Computed values

Formula; Functional; log10 of the hole concentration in cm⁻³; Acceptor level EA [eV]; Supersaturation expressed as a chemical potential difference [eV]
SnS with Na impurities at 10^18.56 cm⁻³, grown at 700 °C under conditions corresponding to 1 on a scale from anion-poor (0) to anion-rich (1); VASP (PBEsol with hybrid band edges); 19.88; 0.00140; -0.587